r2SCAN predicts that trigonal BaRu2O6 (P-31m, trigonal) (at 600 K) has a frequency below which heat is carried in 100 nm grains (50%) of 81 cm-1 and a frequency below which heat is carried in 100 nm grains (90%) of 289 cm-1.